compound & space group & case & method & result \\
\hline
trigonal CdZrCl$_6$ & P$\bar{3}$1m & - & r2SCAN+rVV10 & E(VB) − E(VB−1) 0.00 eV \\
trigonal NaAgPuBr$_6$ & P$\bar{3}$1c & - & r2SCAN+rVV10 shifted to the HSE06 gap & calculated absorption onset energy minus bandgap 0.12 eV; photon energy hν at the 10 per micron onset of direct absorption 2.06 eV; α$_{direct}$ at λ = 589 nm 15 per μm; maximum theoretical PV efficiency for a 0.5-micrometer-thick absorber (direct absorption only) 27.0 % \\
triclinic K$_4$MnRu$_4$(CO$_3$)$_8$·8H$_2$O & P$\bar{1}$ & - & r2SCAN+U+rVV10 & zz component of the Mn electric-field-gradient tensor in its principal axis system -2.38 ×10²¹ V/m²; Mn-site field-gradient asymmetry parameter 0.63; Mn quadrupolar coupling constant C$_Q$ (absolute value) 19.0 MHz; highest NQR transition frequency for Mn 5.34 MHz \\
CaPd4SnP2 & P4/mmm & - & DFT-HSE06 & calculated energy gap including spin-orbit interaction 0.00 eV \\
triclinic RaLaCoIrO$_6$ & P1 & - & r2SCAN+U & VB1–VB2 splitting in the spin channel of the VBM 0.31 eV \\
triclinic C$_{12}$H$_{10}$Cl$_2$N$_6$O$_8$ & P$\bar{1}$ & - & r2SCAN+rVV10 & E$_{hull}$ 697 meV/atom; cohesive energy 4.48 eV atom⁻¹; ρ 1.85 g/cm^3 \\
double perovskite Sr$_2$YSbO$_6$ & - & self-trapped electron & DFT-r2SCAN & energy gain of the trapped state over the delocalized state 0.75 eV; trap level below the conduction band edge 2.24 eV; strain energy of the distorted lattice 1.49 eV; hopping activation energy E$_a$ 0.54 eV \\
triclinic Bi$_3$OsO$_8$ & P$\bar{1}$ & - & DFT-r2SCAN & E$_{hull}$ 0.0 meV/atom; cohesive energy 4.36 eV atom⁻¹; ρ 9.53 g/cm^3; formation enthalpy with spin-orbit coupling -1.099 eV atom⁻¹ \\